First-principles data

With r2SCAN+U, we obtain for KCuMg3V3O12 in C2/c, #15 a cell volume (80 atoms) of 980.0 Å³ and a volume per atom of 12.25 Å³. With r2SCAN+D3(BJ)-ATM, we obtain for Mg3YSc3 in P6_3/m, #176 a cell volume of 347.0 Å³ and a number of formula units Z of 2. With GGA-PBEsol, we obtain for Al2Ti in Immm, #71 a cell volume of 95.64 Å³ and a number of formula units Z of 2. With LDA, we obtain for gamma-TiCu in P4/nmm a cell volume of 53.33 Å³ and a number of formula units Z of 2. With r²SCAN, we obtain for Fe4Ir3Al in Immm a cell volume (Z = 2) of 210.7 Å³. Calculations on RuPSe in P21/c with r²SCAN yield a cell volume of 196.9 Å³ and a number of formula units Z of 4. Calculations on Pb3Si in P6_3mc, #186 with GGA-PBE yield a cell volume (Z = 2) of 296.8 Å³. With GGA-PBEsol, we obtain for Be2Ag4SiGeTe8 in Amm2 a cell volume of 887.1 Å³ and a number of atoms in the cell of 32. Calculations on Hf3Ir5Cu in P-62m with r²SCAN yield a cell volume (Z = 1) of 147.1 Å³. With LDA, we obtain for Ga4TeSeS2 in Pm, #6 a cell volume of 197.0 Å³, a number of formula units Z of 1 and a volume per atom of 24.63 Å³. With r²SCAN, we obtain for LaYCu4Si4 in Cmmm a cell volume of 326.4 Å³, a number of formula units Z of 2 and a volume per atom of 16.32 Å³. With GGA-PBEsol, we obtain for L12 AuCu3 in Pm-3m, #221 a cell volume of 51.89 Å³ and a number of formula units Z of 1.